## cubic Rb2LiGaF6 (Fm-3m, No. 225)
PBEsol results
min. optical phonon freq. at Γ (imag. as negative): 104.4 cm^-1
mean clamped-ion dielectric constant: 2.304
zero-frequency electronic refractive index (directional average): 1.518
ne − no: 0.000

## orthorhombic Mn2FeCoNi8 (Fmmm, No. 69)
PBEsol results
remark: not the ground state
formation energy: -0.02 eV atom⁻¹

## I-42d AgInTe2(110) on P-4m2 HgCdTe2(112) [zincblende (110)], fit 3
r2SCAN+rVV10 results
W_sep: 0.68 J m⁻²
min. cross-interface atomic distance: 2.77 Å
interface dipole barrier: 0.15 eV

## cubic NaBaGeTaO6 (F-43m, No. 216)
the RPA on the volume (on PBEsol's orbitals) results
volume in the random-phase approximation: 11.93 Å³/atom